First-principles data

Task: estimate the PET-MAD-S 1.6 (machine-learned potential) result for the BaLaSi2(100) surface (Cmcm, orthorhombic) (d_slab = 6.8 Å).
Answer: surface formation energy 1.05 J m⁻²

Q: What does GAM give for the Ga2Al3As3Sb2(100) surface (I-4m2, tetragonal) (d_slab = 6.2 Å) (remark: doubtful: it includes the strain energy of another functional's geometry)?
A: The surface formation energy is 0.52 J m⁻².

Q: What does DFT (PBEsol) give for the Y6P5As(010) surface (C2/m, monoclinic) (d_slab = 6.0 Å)?
A: The surface formation energy is 1.75 J m⁻².

Task: estimate the DFT (r2SCAN) result for the BeCN2(110) surface (Cc, monoclinic) (remark: may be polar).
Answer: surface formation energy 1.32 J m⁻²

Task: estimate the DFT (r2SCAN) result for the Pd4ZnAl3(10-11) surface (R3, rhombohedral).
Answer: surface formation energy 1.37 J m⁻²

Q: What does HSE12s+SOC give for the ullmannite-type IrBiSe(001) surface (d_slab = 12.6 Å) (remark: doubtful: it includes the strain energy of another functional's geometry)?
A: The surface formation energy is 1.01 J m⁻².

Q: What does hybrid DFT (HSE06) give for the (11-20) surface of In2Al2P3As (P3m1) (10.1 Å film)?
A: The surface formation energy is 0.66 J m⁻².

Task: estimate the DFT (r2SCAN) result for the Na2ZnSnO4(101) surface (I-42m, tetragonal).
Answer: surface formation energy 0.94 J m⁻²

Task: estimate the r2SCAN+D4 result for the (100) surface of Fr4OCl2 (I4/mmm) (11.6 Å film).
Answer: surface formation energy 0.11 J m⁻²

Task: estimate the DFT (r2SCAN) result for the (114) surface of NiAl2 (I4/mmm) (no spin).
Answer: surface formation energy 1.73 J m⁻²

Task: estimate the DFT (r2SCAN) result for the La4InO3(10-10) surface (P6_3/mmc, hexagonal).
Answer: surface formation energy 0.84 J m⁻²

Q: What does DFT (r2SCAN) give for the Tc3Fe13(111) surface (Amm2, orthorhombic)?
A: The surface formation energy is 2.57 J m⁻².